Calculated properties

crystal	space group	system	theory	heat of formation [eV/atom]
PdAu2In6	C2/m	C2/m order	PET-OMat-S (machine-learned potential)	-0.32
InB4N3P2	Cm	-	HSE06	-0.28
TiGe2	I4/mmm	-	PBEsol	-0.35
Y₃ScMg	C2/m	-	r2SCAN	0.01